Computed values

Within r²SCAN, InSb2Te4 (R-3m) is found to have a phonon energy below which half of the resistivity at 77 K lies of 6.3 meV.
Within HSE, C8H8O4W (Aea2) is found to have a computed least direct gap of 4.15 eV, a computed band gap with spin-orbit coupling of 4.03 eV and a computed least direct gap with spin-orbit coupling of 4.03 eV.
Within r²SCAN, RbH3P2O6 (#2) is found to have a gap slope with pressure of 182 meV/GPa, a computed gap slope with log volume of -3.76 eV, a computed least direct gap slope with log volume of -2.32 eV and a hydrostatic bulk modulus of 20.7 GPa.
Mn2P2O7 (#14) was studied in r²SCAN+U, where its largest spin moment within a sphere equals 4.25 μB and its best other order less best altermagnet equals -1.9 meV per magnetic atom.
Within r²SCAN, Ho2Al3Ge4 (#64) is found to have an interband ε2 (0.5 eV) of 47, an interband ε2 (0.75 eV) of 37, an interband ε2 (1 eV) of 42, an interband ε2 (1.25 eV) of 44, an interband ε2 (1.5 eV) of 43 and an interband ε2 (2 eV) of 35.
Within TM, CoNi (P4/nmm) (2 + 2 superlattice) is found to have a computed band gap of 0.00 eV.
Within r²SCAN, BaMgRuGa2 (P4/mmm) is found to have an interband ε2 (3 eV) of 15 and an interband ε2 (5 eV) of 6.6.
Within r²SCAN+rVV10, SrPb2O2Br2 (#12) is found to have an electron effective mass of 0.56 m_e.
Within GGA-PBEsol, YAgSSe (#35) (+1.5% [010] uniaxial strain) is found to have a computed band gap of 0.87 eV.
A nitrogen vacancy defect (Vac_N) in beta-Si3N4 was studied in HSE, where its transition level above valence band (-1/-2) equals 5.05 eV, its transition level below conduction band (-1/-2) equals 0.73 eV, its transition level above valence band (-2/-3) equals 5.42 eV and its transition level below conduction band (-2/-3) equals 0.36 eV.
NdTeF (#129) was studied in r²SCAN, where its electron density of states mass equals 0.45 m_e, its effective density of conduction states at 300 K equals 7.6e+18 per cm³, its distance to the next conduction band equals 1.04 eV, its hole mass equals 0.46 m_e, its hole density of states mass equals 1.3 m_e and its effective density of valence states at 300 K equals 3.8e+19 per cm³.
Er on Mg's site in MgBeSe2 (I-42d) was studied in r²SCAN with HSE06 band edges (remark: further charges may be stable; 4f levels left out), where its transition level above valence band (+1/0) equals 3.09 eV and its transition level below conduction band (+1/0) equals 0.56 eV.
SrMg2Bi2 (0001) on a PrOCl (001) substrate was studied in r²SCAN+rVV10 with HSE06 band edges (remark: 4f levels left out), where its valence offset (film less substrate) equals 4.94 eV and its conduction offset (film less substrate) equals -0.392 eV.
Y3Pt2Au (#65) was studied in r²SCAN, where its mean Bader basin volume (Y) equals 14.8 Å³, its mean Bader basin volume (Pt) equals 28.9 Å³ and its mean Bader basin volume (Au) equals 28.3 Å³.
LiGdPdSn (#216) was studied in r²SCAN shifted to the HSE06 gap, where its direct absorption at 589 nm equals 56 per μm and its efficiency of an ideal solar cell 0.5 μm thick by direct absorption equals 7.8 %.
C10H20N2O8 (#7) was studied in r²SCAN+rVV10, where its energy above hull equals 127 meV/atom, its cohesive energy equals 4.48 eV/atom and its density equals 1.57 g/cm³.